compound & space group & functional & result \\
\hline
OPTiY & P4/nmm, #129 & r2SCAN & volume of the conventional unit cell (Z = 2) 133.8 Å³ \\
Fe13Si3 & Pm-3m & PBEsol & conventional cell volume (Z = 1) 170.4 Å³; volume per atom 10.65 Å³ \\
Sc2Nb3C4 & C2/m & r2SCAN & cell volume 232.9 Å³; number of formula units Z 2 \\
Al₂Ru₃Sc & Cmmm, #65 & PBEsol & unit-cell volume (Z = 2) 169.3 Å³ \\
AlNi₅P & P4/mmm, #123 & r2SCAN & cell volume 78.40 Å³; number of formula units Z 1 \\
GaY₂ & I4/mcm, #140 & r2SCAN+rVV10+SOC & volume of the unit cell (12 atoms) 322.6 Å³; volume per atom 26.88 Å³ \\
N₂SrTi & P4/nmm, #129 & r2SCAN & unit cell volume 115.9 Å³; number of atoms in the cell 8 \\
orthorhombic CaTiO3 & Pnma & mBEEF & unit cell volume (Z = 4) 226.1 Å³; volume per atom 11.30 Å³ \\
Cd₃S₄Se₂Sn₃ & C2/m, #12 & PBEsol & cell volume (24 atoms) 544.6 Å³; volume per atom 22.69 Å³ \\
SnSi4 & C2 & PBEsol & volume of the unit cell 448.6 Å³; number of formula units Z 4 \\
BaNbO₆SrTi & Pmmm, #47 & PBEsol & cell volume (10 atoms) 127.3 Å³ \\
NiPtSi & F-43m, #216 & PBE & unit-cell volume (Z = 4) 177.4 Å³ \\
ordered Cd₀.₇₅Mg₀.₂₅S₀.₇₅Te₀.₂₅ & Amm2, #38 & PBEsol & unit cell volume 339.0 Å³; number of atoms in the cell 16 \\
Au₂Ge₂Sc₃Zn₂ & Cm, #8 & vdW-DF3-opt2 & cell volume (Z = 2) 319.3 Å³ \\
AsLa₂Te & Cmme, #67 & PBEsol & cell volume 978.8 Å³; number of atoms in the cell 32 \\
C₄MoTaTc₃Zr₃ & P4mm, #99 & r2SCAN & conventional cell volume 159.7 Å³; number of formula units Z 1; volume per atom 13.31 Å³ \\